DFT results

| compound | space group | theory | result |
|---|---|---|---|
| ordered SnGe1.5Si0.5N4 | Cm | PET-OMAD-S (machine-learned potential) | volume of the unit cell 300.9 Å³; number of atoms in the cell 28 |
| RbC2N3 | P21/c | r2SCAN | volume of the conventional unit cell (72 atoms) 1215 Å³ |
| ordered Sn0.375Si0.625 | P-43m | r2SCAN | unit-cell volume (8 atoms) 201.7 Å³ |
| Sc2Ni2Sn | P4/mbm | LDA | conventional cell volume 158.5 Å³; number of formula units Z 2 |
| LaLuCO | R3m | PBEsol | volume of the conventional unit cell (hexagonal axes) 192.3 Å³; number of formula units Z 3 |
| low cristobalite (SiO2) | - | rigid-ion Morse (force field) | unit-cell volume 159.3 Å³; number of atoms in the cell 12; volume per atom 13.28 Å³ |
| YAuGe | P6_3mc | PET-OMAD-S (machine-learned potential) | unit cell volume (Z = 2) 121.5 Å³; volume per atom 20.25 Å³ |
| ordered GaTe0.5Se0.5 | R3m | PET-OMAD-S+D3(BJ) (machine-learned potential) | unit cell volume (hexagonal axes, 12 atoms) 304.6 Å³ |